K2TaSbO6 (space group P23); r²SCAN; net magnetization: 0.00 μ_B/atom